{"compound": "Ca5In4Ge", "space_group": "P4/mmm", "method": "DFT (r2SCAN)", "In 5s orbital occupancy per atom": 1.6, "band center ε_5s − EF of occupied In states [eV]": -5.31, "In 5p orbital occupancy per atom": 2.7, "band center ε_5p − EF of occupied In states [eV]": -1.62, "Ge 4s orbital occupancy per atom": 1.8, "band center ε_4s − EF of occupied Ge states [eV]": -8.15}
{"compound": "Ca2NbMoO6", "space_group": "P21/c", "method": "r2SCAN+U", "Nb 4d orbital occupancy per atom": 2.6, "centre of gravity of the occupied Nb 4d states with respect to the top of the valence band [eV]": -5.26, "Mo 4d orbital occupancy per atom": 4.1, "centre of gravity of the occupied Mo 4d states with respect to the top of the valence band [eV]": -3.02, "O 2p orbital occupancy per atom": 5.1, "centre of gravity of the occupied O 2p states with respect to the top of the valence band [eV]": -3.81}
{"compound": "BaAuGa3", "space_group": "Cmcm", "method": "DFT (r2SCAN)", "Ga 4p orbital occupancy per atom": 2.3, "band center ε_4p − EF of occupied Ga states [eV]": -3.11}
{"compound": "Sc3Zr3RhTe2", "space_group": "P-62m", "method": "DFT (r2SCAN)", "Te 5s orbital occupancy per atom": 1.6, "band center ε_5s − EF of occupied Te states [eV]": -13.11, "Te 5p orbital occupancy per atom": 4.3, "band center ε_5p − EF of occupied Te states [eV]": -5.04}
{"compound": "BaCaPd2As2", "space_group": "P-3m1", "method": "DFT (r2SCAN)", "As 4p orbital occupancy per atom": 4.2, "band center ε_4p − EF of occupied As states [eV]": -2.48}
{"compound": "LaRh3Pt2", "space_group": "P6/mmm", "method": "DFT (r2SCAN)", "La 5d orbital occupancy per atom": 2.1, "band center ε_5d − EF of occupied La states [eV]": -2.76, "La 4f orbital occupancy per atom": 0.2, "band center ε_4f − EF of occupied La states [eV]": -1.94, "Rh 4d orbital occupancy per atom": 8.2, "band center ε_4d − EF of occupied Rh states [eV]": -2.36}
{"compound": "HfNiPd", "space_group": "I4mm", "method": "DFT (r2SCAN)", "Hf 5d orbital occupancy per atom": 3.0, "band center ε_5d − EF of occupied Hf states [eV]": -2.54, "Ni 3d orbital occupancy per atom": 8.9, "band center ε_3d − EF of occupied Ni states [eV]": -1.46, "Pd 4d orbital occupancy per atom": 9.2, "band center ε_4d − EF of occupied Pd states [eV]": -3.42}
{"compound": "NaLi2Bi", "space_group": "Fm-3m", "method": "DFT (r2SCAN)", "Bi 6s orbital occupancy per atom": 1.7, "centre of gravity of the occupied Bi 6s states with respect to the top of the valence band [eV]": -10.30, "Bi 6p orbital occupancy per atom": 4.8, "centre of gravity of the occupied Bi 6p states with respect to the top of the valence band [eV]": -1.80}
{"compound": "Sr4Au2In5", "space_group": "P2/m", "method": "DFT (r2SCAN)", "Au 5d orbital occupancy per atom": 9.8, "band center ε_5d − EF of occupied Au states [eV]": -4.64, "In 5s orbital occupancy per atom": 1.4, "band center ε_5s − EF of occupied In states [eV]": -5.16, "In 5p orbital occupancy per atom": 2.4, "band center ε_5p − EF of occupied In states [eV]": -1.89}
{"compound": "Rb4P2Se6·4H2O", "space_group": "Pnnm", "method": "DFT (r2SCAN)", "O 2p orbital occupancy per atom": 5.0, "centre of gravity of the occupied O 2p states with respect to the top of the valence band [eV]": -5.66, "Se 4p orbital occupancy per atom": 4.6, "centre of gravity of the occupied Se 4p states with respect to the top of the valence band [eV]": -1.76}
{"compound": "SrSbAs", "space_group": "Pm", "method": "r2SCAN+rVV10", "As 4p orbital occupancy per atom": 3.9, "band center ε_4p − EF of occupied As states [eV]": -3.04}
{"compound": "Ta2V3Ge", "space_group": "R-3m", "method": "DFT (r2SCAN)", "Ta 5d orbital occupancy per atom": 4.0, "band center ε_5d − EF of occupied Ta states [eV]": -1.76, "V 3d orbital occupancy per atom": 4.0, "band center ε_3d − EF of occupied V states [eV]": -1.46, "Ge 4s orbital occupancy per atom": 1.3, "band center ε_4s − EF of occupied Ge states [eV]": -9.67}